DFT results

r²SCAN predicts that Mg2AlO2(BO3) (Pbam) has an isochoric heat capacity CV at T = 50 K of 4.5 J/(mol K), an isochoric heat capacity CV at T = 100 K of 30.6 J/(mol K), an isochoric heat capacity CV at T = 200 K of 99.0 J/(mol K), an isochoric heat capacity CV at T = 298 K of 141.3 J/(mol K), an isochoric heat capacity CV at T = 600 K of 193.5 J/(mol K) and an isochoric heat capacity CV at T = 1000 K of 212.4 J/(mol K).